Computed values

DFT (r2SCAN) run on Mn₂Al (#139) finished: energy of formation = -0.19 eV/atom
DFT (PBEsol) run on ordered Ga₀.₅Al₀.₅N (#31) finished: energy of formation = -1.03 eV/atom
DFT (r2SCAN) run on ZrNbSi₂ (#26) finished: energy of formation = -0.77 eV/atom
r2SCAN+U run on CsV2O5 (P21/c) finished: energy of formation = -2.47 eV/atom
hybrid DFT (HSE06) run on NaLi₂Ce₃S₆ (#12) finished: energy of formation = -2.21 eV/atom
DFT (r2SCAN) run on Sr₂Cu₅Ge₃ (#72) finished: energy of formation = -0.28 eV/atom
HSE06+D3 run on GeSi4 (Pnma) finished: energy of formation = 0.01 eV/atom
DFT (r2SCAN) run on SmPdIn (#189) finished: energy of formation = -0.90 eV/atom
DFT (r2SCAN) run on BaAg₂In₉ (#191) finished: energy of formation = -0.13 eV/atom
DFT (r2SCAN) run on Mg₄AlB₁₀ (#191) finished: energy of formation = -0.18 eV/atom
DFT (r2SCAN) run on SrAu₂In₂ (#129) finished: energy of formation = -0.62 eV/atom
MACE-MPA-0 (machine-learned potential) run on TiAlPt₁₀P₂ (#139) finished: energy of formation = -0.65 eV/atom
r2SCAN+rVV10 run on LaSn2Bi2 (Cmcm) finished: energy of formation = -0.44 eV/atom
r2SCAN+rVV10 run on ordered Hg₀.₂₅Cd₀.₇₅Se₀.₇₅Te₀.₂₅ (#156) finished: energy of formation = -0.55 eV/atom
DFT (r2SCAN) run on Cu5In (C2/m) finished: energy of formation = 0.03 eV/atom
DFT (r2SCAN) run on Ca₄Cu₂Ag₅ (#10) finished: energy of formation = -0.20 eV/atom